{"formula": "monoclinic Li3CrF6", "xc": "r2SCAN+U", "energy above hull (E_hull) [meV per atom]": 0.0, "density [g/cc]": 3.08}
{"formula": "francium manganese indium fluoride FrMnInF6", "sg": "No. 74", "xc": "r2SCAN+U", "energy above hull (E_hull) [meV per atom]": 0.0, "density [g/cc]": 5.07, "formation energy E_f calculated with spin–orbit coupling (SOC) [eV per atom]": -2.946}
{"formula": "Ba3InS4Cl", "sg": "No. 140", "xc": "r2SCAN+rVV10", "energy above hull (E_hull) [meV per atom]": 0.0, "atomisation energy per atom [eV per atom]": 4.69, "density [g/cc]": 4.57}
{"formula": "C11H10F2O2", "sg": "P-1", "xc": "r2SCAN+rVV10", "energy above hull (E_hull) [meV per atom]": 220, "atomisation energy per atom [eV per atom]": 5.00, "density [g/cc]": 1.52}
{"formula": "BaGa2HfCl8", "sg": "P2/m", "xc": "r2SCAN+rVV10", "energy above hull (E_hull) [meV per atom]": 124, "atomisation energy per atom [eV per atom]": 3.99, "density [g/cc]": 3.51, "formation energy E_f calculated with spin–orbit coupling (SOC) [eV per atom]": -1.866}
{"formula": "BaZn(SeO3)2", "sg": "P21/c", "xc": "r2SCAN meta-GGA", "energy above hull (E_hull) [meV per atom]": 0.0, "atomisation energy per atom [eV per atom]": 4.19, "density [g/cc]": 4.61}
{"formula": "ScOsH5", "sg": "Cmcm", "xc": "r2SCAN meta-GGA", "energy above hull (E_hull) [meV per atom]": 0.0, "atomisation energy per atom [eV per atom]": 3.78, "density [g/cc]": 7.39, "formation energy E_f calculated with spin–orbit coupling (SOC) [eV per atom]": -0.365}
{"formula": "nickel tin fluoride NiSn2F6", "sg": "No. 15", "xc": "r2SCAN+U", "energy above hull (E_hull) [meV per atom]": 81, "density [g/cc]": 4.74, "formation energy E_f calculated with spin–orbit coupling (SOC) [eV per atom]": -2.294}
{"formula": "tavorite-type LiAl(PO4)F", "experimental value": "density 3.1 g/cm³ (amblygonite)", "xc": "r2SCAN meta-GGA", "energy above hull (E_hull) [meV per atom]": 0.0, "atomisation energy per atom [eV per atom]": 5.57, "density [g/cc]": 3.11}
{"formula": "(NH4)2Cu2P6O18·8H2O", "sg": "No. 2", "xc": "r2SCAN+U+rVV10", "energy above hull (E_hull) [meV per atom]": 19, "density [g/cc]": 2.37}
{"formula": "Cs3Cr2O8H", "sg": "No. 15", "xc": "r2SCAN meta-GGA", "energy above hull (E_hull) [meV per atom]": 3, "atomisation energy per atom [eV per atom]": 4.43, "density [g/cc]": 3.92}
{"formula": "Na2SnTeO6", "sg": "No. 14", "xc": "r2SCAN meta-GGA", "energy above hull (E_hull) [meV per atom]": 43, "atomisation energy per atom [eV per atom]": 4.11, "density [g/cc]": 5.65, "formation energy E_f calculated with spin–orbit coupling (SOC) [eV per atom]": -1.629}
{"formula": "potassium cadmium osmium oxide K3Cd2OsO6", "sg": "No. 12", "xc": "r2SCAN meta-GGA", "energy above hull (E_hull) [meV per atom]": 8, "atomisation energy per atom [eV per atom]": 3.92, "density [g/cc]": 6.02, "formation energy E_f calculated with spin–orbit coupling (SOC) [eV per atom]": -1.437}
{"formula": "Cs2KCmI6", "sg": "Fm-3m", "xc": "r2SCAN+rVV10", "energy above hull (E_hull) [meV per atom]": 54, "atomisation energy per atom [eV per atom]": 3.19, "density [g/cc]": 4.34, "total magnetic moment [μB per formula unit]": 7, "formation energy E_f calculated with spin–orbit coupling (SOC) [eV per atom]": -1.632}
{"formula": "LaCuSnTeSe2", "sg": "No. 63", "xc": "r2SCAN+rVV10", "energy above hull (E_hull) [meV per atom]": 131, "atomisation energy per atom [eV per atom]": 4.30, "density [g/cc]": 6.11, "formation energy E_f calculated with spin–orbit coupling (SOC) [eV per atom]": -1.000}
{"formula": "olivine-type cobalt(III) phosphate", "xc": "r2SCAN+U", "energy above hull (E_hull) [meV per atom]": 53, "density [g/cc]": 3.82}
{"formula": "C20H15NS", "sg": "No. 4", "xc": "r2SCAN+rVV10", "energy above hull (E_hull) [meV per atom]": 179, "atomisation energy per atom [eV per atom]": 5.30, "density [g/cc]": 1.37}
{"formula": "sodium magnesium manganese oxide Na2MgMnO4", "sg": "No. 10", "xc": "r2SCAN+U", "energy above hull (E_hull) [meV per atom]": 0.0, "density [g/cc]": 3.89}
{"formula": "CsRb2NpCl6", "sg": "P21/c", "xc": "r2SCAN+U", "energy above hull (E_hull) [meV per atom]": 31, "density [g/cc]": 3.36}
{"formula": "Mn2Ga2Se5", "sg": "P-3m1", "xc": "r2SCAN+rVV10", "energy above hull (E_hull) [meV per atom]": 19, "atomisation energy per atom [eV per atom]": 3.73, "density [g/cc]": 5.20}
{"formula": "PbGaNpCl6", "sg": "P-31c", "xc": "r2SCAN+U", "energy above hull (E_hull) [meV per atom]": 106, "density [g/cc]": 4.11}
{"formula": "cerium cobalt boride Ce2Co7B3", "sg": "No. 191", "xc": "r2SCAN meta-GGA", "energy above hull (E_hull) [meV per atom]": 12, "atomisation energy per atom [eV per atom]": 5.27, "density [g/cc]": 8.61}
{"formula": "Ba2(CN2)Br2", "sg": "C2/m", "xc": "r2SCAN+rVV10", "energy above hull (E_hull) [meV per atom]": 0.0, "atomisation energy per atom [eV per atom]": 5.20, "density [g/cc]": 4.29}
{"formula": "C14H4O6", "sg": "No. 14", "xc": "r2SCAN+rVV10", "energy above hull (E_hull) [meV per atom]": 211, "atomisation energy per atom [eV per atom]": 6.00, "density [g/cc]": 1.86}
{"formula": "strontium thorium niobium oxide SrThNb2O8", "sg": "No. 82", "xc": "r2SCAN meta-GGA", "energy above hull (E_hull) [meV per atom]": 20, "atomisation energy per atom [eV per atom]": 6.99, "density [g/cc]": 6.33, "formation energy E_f calculated with spin–orbit coupling (SOC) [eV per atom]": -3.377}
{"formula": "lithium strontium vanadium fluoride LiSrVF6", "sg": "No. 163", "xc": "r2SCAN+U", "energy above hull (E_hull) [meV per atom]": 10, "density [g/cc]": 3.52}
{"formula": "Sb3Br2F16", "sg": "C2/c", "experimental value": "Sb3Br2F16 (phase not stated): density 3.68 g/cm³ (X-ray density, single crystal X-ray diffraction)", "xc": "r2SCAN+rVV10", "energy above hull (E_hull) [meV per atom]": 2, "atomisation energy per atom [eV per atom]": 3.39, "density [g/cc]": 4.10, "formation energy E_f calculated with spin–orbit coupling (SOC) [eV per atom]": -2.172}
{"formula": "thallium gold sulfide TlAuS", "sg": "No. 51", "xc": "r2SCAN+rVV10", "energy above hull (E_hull) [meV per atom]": 22, "atomisation energy per atom [eV per atom]": 3.37, "density [g/cc]": 9.29, "formation energy E_f calculated with spin–orbit coupling (SOC) [eV per atom]": -0.239}
{"formula": "yttrium gold selenide YAuSe2", "sg": "No. 113", "xc": "r2SCAN meta-GGA", "energy above hull (E_hull) [meV per atom]": 93, "atomisation energy per atom [eV per atom]": 4.46, "density [g/cc]": 7.64, "formation energy E_f calculated with spin–orbit coupling (SOC) [eV per atom]": -1.305}
{"formula": "Mg15ZnO16", "sg": "P4/mmm", "xc": "r2SCAN meta-GGA", "energy above hull (E_hull) [meV per atom]": 6, "atomisation energy per atom [eV per atom]": 5.15, "density [g/cc]": 3.82}
{"formula": "strontium cadmium rhodium oxide Sr3CdRhO6", "sg": "No. 167", "xc": "r2SCAN meta-GGA", "energy above hull (E_hull) [meV per atom]": 0.0, "atomisation energy per atom [eV per atom]": 4.86, "density [g/cc]": 6.16}
{"formula": "Ag5SbS4Cl2", "sg": "No. 38", "xc": "r2SCAN meta-GGA", "energy above hull (E_hull) [meV per atom]": 7, "atomisation energy per atom [eV per atom]": 2.95, "density [g/cc]": 5.16, "formation energy E_f calculated with spin–orbit coupling (SOC) [eV per atom]": -0.335}